DFT results

| Compound | Space group | System | Theory | Transition level above valence band (+1/0) [eV] | Transition level below conduction band (+1/0) [eV] |
|---|---|---|---|---|---|
| SrGaAlS4 | P4/nbm, no. 125 | Al(Ga) | r2SCAN with HSE06 band edges | 0.08 | 3.67 |